r2SCAN+rVV10 gives triclinic GaSO3Cl2F (P-1, #2) a unit-cell volume of 298.9 Å³, a number of formula units Z of 2 and a volume per atom of 18.68 Å³.
r2SCAN gives Ti3Os5Ge2 (P4/mbm) a unit cell volume (Z = 2) of 303.8 Å³ and a volume per atom of 15.19 Å³.
r2SCAN gives Cu2ScAlS2Se2 (C2) a unit cell volume of 338.3 Å³, a number of formula units Z of 2 and a volume per atom of 21.15 Å³.
MACE-MPA-0 (machine-learned potential) predicts that rhombohedral Ti2Nb2CrN5 (R3m, #160) has a unit cell volume (hexagonal axes) of 592.9 Å³ and a number of formula units Z of 6.
r2SCAN predicts that A15 Nb3Pb has a conventional cell volume of 153.3 Å³ and a number of atoms in the cell of 8.
PBEsol predicts that tetragonal V2Al3 (P4/m, #83) has a volume of the conventional unit cell of 141.3 Å³ and a number of atoms in the cell of 10.
r2SCAN gives orthorhombic Sn3S2Te (Immm, #71) a cell volume V (12 atoms) of 325.8 Å³.
r2SCAN predicts that LuIr2 (Fd-3m) has a unit cell volume (24 atoms) of 415.7 Å³.